Simulation summary

Compound & Symmetry & Theory & Remark & Result \\
\hline
tetragonal Cd$_{4}$MgO$_{5}$ & I4/m, tetragonal & r2SCAN + spin-orbit coupling & The undoped crystal's own electrons and holes change the coefficient by 10 μV/K or more up to 10¹⁹ per cm³ at 600 K and up to 10²⁰ at 900 K, and the second set's often at heavier doping and lower temperature too. Those values, of which some even have their sign reversed, hang on the gap, and on giving electrons and holes the same relaxation time. r2SCAN usually makes a gap too narrow. HSE06 gives these bands a gap of 1.33 eV & Seebeck coefficient S$_{a}$ of the undoped material at 600 K -374 μV/K; Seebeck coefficient S$_{a}$ of the undoped material at 900 K -253 μV/K; Seebeck coefficient S$_{c}$ of the undoped material at 600 K -146 μV/K; Seebeck coefficient S$_{c}$ of the undoped material at 900 K -73 μV/K \\
tetragonal ZnNdSbO & P4/nmm, tetragonal & hybrid DFT (HSE06) & - & S (undoped, 600 K) -83 μV/K; S (undoped, 900 K) 6 μV/K \\
ThOs4As12 & Im-3 & r2SCAN + spin-orbit coupling & The undoped crystal's own electrons and holes change the coefficient by 10 μV/K or more up to 10¹⁸ per cm³ at 600 K and up to 10¹⁹ at 900 K, and the second set's often at heavier doping and lower temperature too. Those values hang on the gap, and on giving electrons and holes the same relaxation time. r2SCAN usually makes a gap too narrow. HSE06 gives these bands a gap of 0.65 eV & S (undoped, 300 K) 414 μV/K; S (undoped, 600 K) 267 μV/K; S (undoped, 900 K) 200 μV/K \\
Na3AlAs2 & Ibam & HSE06 + spin-orbit coupling & - & Seebeck coefficient S$_{a}$ of the undoped material at 900 K -851 μV/K; undoped b-axis Seebeck coefficient at 900 K -812 μV/K; Seebeck coefficient S$_{c}$ of the undoped material at 900 K -528 μV/K \\
LiCuO & I4/mmm & r2SCAN + spin-orbit coupling & The undoped crystal's own electrons and holes change the coefficient by 10 μV/K or more up to 10¹⁸ per cm³ at 900 K, and the second set's often at heavier doping and lower temperature too. Those values hang on the gap, and on giving electrons and holes the same relaxation time. r2SCAN usually makes a gap too narrow. HSE06 gives these bands a gap of 2.29 eV & Seebeck coefficient S$_{a}$ of the undoped material at 900 K -784 μV/K; Seebeck coefficient S$_{c}$ of the undoped material at 900 K -646 μV/K \\
rhombohedral Ni$_{3}$Hf & R-3m, rhombohedral & HSE06 + spin-orbit coupling & - & S (undoped, 300 K) -9 μV/K; S (undoped, 600 K) -5 μV/K; S (undoped, 900 K) 5 μV/K \\
tetragonal AlCuGeTe$_{4}$ & I-4, tetragonal & r2SCAN + spin-orbit coupling & The undoped crystal's own electrons and holes change the coefficient by 10 μV/K or more up to 10¹⁸ per cm³ at 300 K, up to 10¹⁹ at 600 K and up to 10²⁰ at 900 K, and the second set's often at heavier doping and lower temperature too. Those values hang on the gap, and on giving electrons and holes the same relaxation time. r2SCAN usually makes a gap too narrow. HSE06 gives these bands a gap of 0.56 eV & Seebeck coefficient S$_{a}$ of the undoped material at 300 K 100 μV/K; Seebeck coefficient S$_{a}$ of the undoped material at 600 K 54 μV/K; Seebeck coefficient S$_{a}$ of the undoped material at 900 K 52 μV/K; Seebeck coefficient S$_{c}$ of the undoped material at 300 K -129 μV/K; Seebeck coefficient S$_{c}$ of the undoped material at 600 K -71 μV/K; Seebeck coefficient S$_{c}$ of the undoped material at 900 K -40 μV/K \\
InBi & P4/nmm & HSE06 + spin-orbit coupling & - & S (undoped, 300 K) 35 μV/K; S (undoped, 600 K) 44 μV/K; S (undoped, 900 K) 43 μV/K \\
monoclinic ZnCu$_{2}$SiTe$_{3}$S & Cm, monoclinic & HSE06 + spin-orbit coupling & - & intrinsic Seebeck coefficient along the direction of highest electrical conductivity at 600 K -17 μV/K; intrinsic Seebeck coefficient along the direction of highest electrical conductivity at 900 K -70 μV/K; Seebeck coeff. (intrinsic, 2nd most conductive direction, 600 K) -324 μV/K; Seebeck coeff. (intrinsic, 2nd most conductive direction, 900 K) -222 μV/K; thermoelectric power of the undoped crystal along its least conducting principal axis at 600 K -596 μV/K; thermoelectric power of the undoped crystal along its least conducting principal axis at 900 K -399 μV/K \\
B8 magnesium telluride & - & HSE06 + spin-orbit coupling & - & S (undoped, 600 K) -487 μV/K; S (undoped, 900 K) -363 μV/K \\
YCuHfS4 & Imma & HSE06 + spin-orbit coupling & - & S (undoped, 600 K) -228 μV/K; S (undoped, 900 K) -170 μV/K \\
tetragonal Rh$_{2}$CaGe$_{2}$ & I4/mmm, tetragonal & HSE06 + spin-orbit coupling & - & Seebeck coefficient S$_{a}$ of the undoped material at 300 K 0 μV/K; Seebeck coefficient S$_{a}$ of the undoped material at 600 K -1 μV/K; Seebeck coefficient S$_{a}$ of the undoped material at 900 K -1 μV/K; Seebeck coefficient S$_{c}$ of the undoped material at 300 K 1 μV/K; Seebeck coefficient S$_{c}$ of the undoped material at 600 K 2 μV/K; Seebeck coefficient S$_{c}$ of the undoped material at 900 K 3 μV/K \\